{"compound": "hexagonal Zr5Pb3S", "space_group": "P63/mcm, #193", "method": "DFT-r2SCAN", "energy above hull (E_hull) [meV per atom]": 0.0, "cohesive energy (E_coh) [eV atom⁻¹]": 5.20, "electronic DOS g(E_F) [per eV per atom]": 0.43, "unenhanced Sommerfeld coefficient γ [mJ/(mol K²)]": 9.18, "density ρ [g/cm3]": 9.39, "ΔH_f (incl. SOC) [eV atom⁻¹]": -0.783}
{"compound": "hexagonal Hf3Zr3FeAl2", "space_group": "P-62m, #189", "method": "DFT-r2SCAN", "energy above hull (E_hull) [meV per atom]": 36, "cohesive energy (E_coh) [eV atom⁻¹]": 5.61, "electronic DOS g(E_F) [per eV per atom]": 0.98, "unenhanced Sommerfeld coefficient γ [mJ/(mol K²)]": 20.88, "density ρ [g/cm3]": 8.50, "ΔH_f (incl. SOC) [eV atom⁻¹]": -0.281}
{"compound": "orthorhombic HfTa2B4", "space_group": "Immm, #71", "method": "a learned potential, quasi-harmonic to first order, at constant pressure, without any electrons' part, on a structure that the potential relaxed and DFT didn't", "constant-pressure heat capacity at room temperature from a machine-learning potential [J/(mol K)]": 124.6}
{"compound": "monoclinic Tl6Te3S", "space_group": "C2/m, #12", "method": "r²SCAN+rVV10", "energy above hull (E_hull) [meV per atom]": 41, "cohesive energy (E_coh) [eV atom⁻¹]": 2.77, "electronic DOS g(E_F) [per eV per atom]": 0.03, "unenhanced Sommerfeld coefficient γ [mJ/(mol K²)]": 0.7, "density ρ [g/cm3]": 8.43, "ΔH_f (incl. SOC) [eV atom⁻¹]": -0.242}
{"compound": "hexagonal Mo2GaSi", "space_group": "P63/mmc, #194", "method": "PBEsol+DMFT", "electronic specific heat coefficient C_el/T [mJ/(mol K²)]": 6.364}
{"compound": "tetragonal Tb5Au2Sb", "space_group": "I4/mcm, #140", "method": "DFT-r2SCAN", "remark": "4f levels left out", "energy above hull (E_hull) [meV per atom]": 12, "electronic DOS g(E_F) [per eV per atom]": 0.78, "unenhanced Sommerfeld coefficient γ [mJ/(mol K²)]": 14.64, "density ρ [g/cm3]": 10.24, "ΔH_f (incl. SOC) [eV atom⁻¹]": -0.890}
{"compound": "orthorhombic MnPd2", "space_group": "Pnma, #62", "method": "DFT-r2SCAN", "S_vib(50 K) [J/(mol K)]": 9.6, "S_vib(100 K) [J/(mol K)]": 35.4, "S_vib(200 K) [J/(mol K)]": 77.4, "S_vib(298 K) [J/(mol K)]": 105.3, "S_vib(600 K) [J/(mol K)]": 156.3, "S_vib(1000 K) [J/(mol K)]": 194.1}
{"compound": "orthorhombic Cu4TeSe3", "space_group": "Pmn21, #31", "method": "DFT-r2SCAN", "energy above hull (E_hull) [meV per atom]": 34, "cohesive energy (E_coh) [eV atom⁻¹]": 3.32, "electronic DOS g(E_F) [per eV per atom]": 0.70, "unenhanced Sommerfeld coefficient γ [mJ/(mol K²)]": 13.28, "density ρ [g/cm3]": 6.06, "ΔH_f (incl. SOC) [eV atom⁻¹]": -0.141}
{"compound": "trigonal MgSiTeO6", "space_group": "P-31c, #163", "method": "DFT-r2SCAN", "C_V,m at 50 K [J/(mol K)]": 9.9, "C_V,m at 100 K [J/(mol K)]": 39.6, "C_V,m at 200 K [J/(mol K)]": 103.5, "C_V,m at 298 K [J/(mol K)]": 147.6, "C_V,m at 600 K [J/(mol K)]": 198.9, "C_V,m at 1000 K [J/(mol K)]": 215.1}
{"compound": "orthorhombic NaLiSe", "space_group": "Pnma, #62", "method": "DFT-r2SCAN", "C_V,m at 50 K [J/(mol K)]": 19.2, "C_V,m at 100 K [J/(mol K)]": 42.6, "C_V,m at 200 K [J/(mol K)]": 62.1, "C_V,m at 298 K [J/(mol K)]": 68.4, "C_V,m at 600 K [J/(mol K)]": 73.2, "C_V,m at 1000 K [J/(mol K)]": 74.1}
{"compound": "BiRuSe", "space_group": "P21/c", "method": "DFT-r2SCAN", "S_vib(50 K) [J/(mol K)]": 9.6, "S_vib(100 K) [J/(mol K)]": 33.6, "S_vib(200 K) [J/(mol K)]": 73.8, "S_vib(298 K) [J/(mol K)]": 101.1, "S_vib(600 K) [J/(mol K)]": 151.8, "S_vib(1000 K) [J/(mol K)]": 189.6}
{"compound": "hexagonal NbAg2", "space_group": "P6/mmm, #191", "method": "PBEsol+DMFT", "electronic specific heat coefficient C_el/T [mJ/(mol K²)]": 2.394}
{"compound": "rhombohedral CdInPSe", "space_group": "R3m, #160", "method": "PET-OMAD-S (machine-learned potential)", "frequency of the lowest Γ-point optical mode (negative values denote imaginary frequencies) [1/cm]": 42.75, "average linear thermal expansion coefficient at room temperature [ppm/°C]": 5.423, "overall Grueneisen parameter (T = 300 K)": 0.640, "heat capacity at constant pressure (300 K) [J/(mol K)]": 93.76, "absolute entropy at 298.15 K [J/(mol K)]": 148.64}
{"compound": "tetragonal YCo4Zn8", "space_group": "I4/mmm, #139", "method": "DFT-r2SCAN", "energy above hull (E_hull) [meV per atom]": 27, "cohesive energy (E_coh) [eV atom⁻¹]": 2.85, "electronic DOS g(E_F) [per eV per atom]": 0.39, "unenhanced Sommerfeld coefficient γ [mJ/(mol K²)]": 12.0, "density ρ [g/cm3]": 7.74}
{"compound": "monoclinic FrInBi2", "space_group": "C2/c, #15", "method": "r²SCAN+rVV10", "energy above hull (E_hull) [meV per atom]": 3, "electronic DOS g(E_F) [per eV per atom]": 0.04, "unenhanced Sommerfeld coefficient γ [mJ/(mol K²)]": 0.40, "density ρ [g/cm3]": 7.79, "ΔH_f (incl. SOC) [eV atom⁻¹]": -0.334}
{"compound": "monoclinic Gd2Re2Si2B", "space_group": "C2/m, #12", "method": "DFT-r2SCAN", "cohesive energy (E_coh) [eV atom⁻¹]": 6.15, "electronic DOS g(E_F) [per eV per atom]": 0.49, "unenhanced Sommerfeld coefficient γ [mJ/(mol K²)]": 8.12, "density ρ [g/cm3]": 10.09, "ΔH_f (incl. SOC) [eV atom⁻¹]": -0.621}
{"compound": "orthorhombic Y2RuNiZn", "space_group": "Imm2, #44", "system": "-1% biaxial strain in the (001) plane", "method": "PBEsol+DMFT", "electronic specific heat coefficient C_el/T [mJ/(mol K²)]": 8.765}
{"compound": "monoclinic Sc15VRu8OsPt7", "space_group": "Cm, #8", "system": "element: V", "method": "r²SCAN, harmonic, at constant volume", "harmonic phonon specific heat C_ph at 298 K using the r2SCAN functional [J/(mol K)]": 742}
{"compound": "orthorhombic GdNiGe3", "space_group": "Cmmm, #65", "method": "DFT-r2SCAN", "energy above hull (E_hull) [meV per atom]": 0.0, "cohesive energy (E_coh) [eV atom⁻¹]": 4.66, "electronic DOS g(E_F) [per eV per atom]": 0.24, "unenhanced Sommerfeld coefficient γ [mJ/(mol K²)]": 2.80, "density ρ [g/cm3]": 7.97}
{"compound": "trigonal Ba3Mg2Cu2Sb4", "space_group": "P-3m1, #164", "method": "r²SCAN+rVV10", "S_vib(50 K) [J/(mol K)]": 70, "S_vib(100 K) [J/(mol K)]": 189, "S_vib(200 K) [J/(mol K)]": 353, "S_vib(298 K) [J/(mol K)]": 456, "S_vib(600 K) [J/(mol K)]": 646, "S_vib(1000 K) [J/(mol K)]": 784}
{"compound": "AlB2-type chromium diboride (CrB2)", "method": "PBEsol+DMFT", "electronic specific heat coefficient C_el/T [mJ/(mol K²)]": 13.320, "experimental value": "Sommerfeld coefficient 13.59 mJ/(mol K²)"}
{"compound": "hexagonal NiSn", "space_group": "P63/mmc, #194", "method": "PBEsol+DMFT", "electronic specific heat coefficient C_el/T [mJ/(mol K²)]": 3.108}
{"compound": "MnO(SeO4)", "space_group": "C2/c", "method": "r²SCAN+U", "S_vib(50 K) [J/(mol K)]": 5.6, "S_vib(100 K) [J/(mol K)]": 25.2, "S_vib(200 K) [J/(mol K)]": 72.8, "S_vib(298 K) [J/(mol K)]": 116.2, "S_vib(600 K) [J/(mol K)]": 215.6, "S_vib(1000 K) [J/(mol K)]": 298.9}
{"compound": "tetragonal Y2CuAg", "space_group": "P4/mmm, #123", "method": "DFT-r2SCAN", "energy above hull (E_hull) [meV per atom]": 12, "cohesive energy (E_coh) [eV atom⁻¹]": 4.02, "electronic DOS g(E_F) [per eV per atom]": 0.55, "unenhanced Sommerfeld coefficient γ [mJ/(mol K²)]": 5.20, "density ρ [g/cm3]": 6.51}
{"compound": "tetragonal CaCuIn3", "space_group": "I4mm, #107", "method": "DFT-r2SCAN", "energy above hull (E_hull) [meV per atom]": 45, "cohesive energy (E_coh) [eV atom⁻¹]": 2.97, "electronic DOS g(E_F) [per eV per atom]": 0.39, "unenhanced Sommerfeld coefficient γ [mJ/(mol K²)]": 4.55, "density ρ [g/cm3]": 6.29}
{"compound": "tetragonal RhIn2", "space_group": "I4/mcm, #140", "method": "PBEsol+DMFT", "electronic specific heat coefficient C_el/T [mJ/(mol K²)]": 3.678}
{"compound": "Ta3Cr", "space_group": "P4/mmm", "system": "(110) surface, 4.5 Å film", "method": "PBEsol+DMFT", "electronic specific heat coefficient C_el/T [mJ/(mol K²)]": 18.932}
{"compound": "monoclinic Ca3Am2Sb3O14", "space_group": "C2/m, #12", "method": "DFT-r2SCAN", "energy above hull (E_hull) [meV per atom]": 0.0, "cohesive energy (E_coh) [eV atom⁻¹]": 5.22, "electronic DOS g(E_F) [per eV per atom]": 0.23, "unenhanced Sommerfeld coefficient γ [mJ/(mol K²)]": 12.1, "density ρ [g/cm3]": 6.86, "ΔH_f (incl. SOC) [eV atom⁻¹]": -2.593}
{"compound": "tetragonal Ta7Mo", "space_group": "P4/mmm, #123", "system": "-1% biaxial strain in the (001) plane", "method": "PBEsol+DMFT", "electronic specific heat coefficient C_el/T [mJ/(mol K²)]": 22.408}
{"compound": "B2 MgSc", "space_group": "Pm-3m", "method": "DFT-PBEsol", "average linear thermal expansion coefficient at room temperature [ppm/°C]": 14.39, "overall Grueneisen parameter (T = 300 K)": 1.268, "heat capacity at constant pressure (300 K) [J/(mol K)]": 49.02, "absolute entropy at 298.15 K [J/(mol K)]": 63.40}
{"compound": "C0.81H0.19 glass (density 3.125 g/cm³)", "method": "r²SCAN+rVV10", "remark": "a learned potential made the glass; the glass is under strong stress", "vibrational contribution to the entropy at room temperature [k_B per atom]": 0.344, "zero-point energy [meV per atom]": 212}
{"compound": "monoclinic Au2Ga2Se3S", "space_group": "C2, #5", "method": "DFT-r2SCAN", "C_V,m at 50 K [J/(mol K)]": 83.2, "C_V,m at 100 K [J/(mol K)]": 135.2, "C_V,m at 200 K [J/(mol K)]": 176.0, "C_V,m at 298 K [J/(mol K)]": 188.0, "C_V,m at 600 K [J/(mol K)]": 196.8, "C_V,m at 1000 K [J/(mol K)]": 198.4}